DFT results

monoclinic Zn2Hg3STe4 (Cm, No. 8) by DFT (PBEsol) → cell volume V (20 atoms) 594.1 Å³
tetragonal Ca2ZnAl7 (P-4m2, No. 115) by r2SCAN meta-GGA → cell volume V 205.6 Å³, number of atoms in the cell 10
orthorhombic YNi4Si (Cmmm, No. 65) by GAM → cell volume V 162.5 Å³, number of atoms in the cell 12
rhombohedral SrPd2In (R-3m, No. 166) by DFT (PBEsol) → cell volume V (hexagonal axes, 12 atoms) 280.3 Å³, volume per atom 23.36 Å³
GeAsO3 (Fm-3m) by AM05 → cell volume V 461.7 Å³, number of atoms in the cell 40
YPt4Al (I4/mmm) by r2SCAN meta-GGA → cell volume V (Z = 4) 390.2 Å³
monoclinic KEuPSe4 (P21/m, No. 11) by r2SCANh → cell volume V (Z = 2) 419.9 Å³, volume per atom 29.99 Å³
rhombohedral NaAcSeTe (R3m, No. 160) by r2SCAN meta-GGA → cell volume V (hexagonal axes) 405.7 Å³, number of formula units Z 3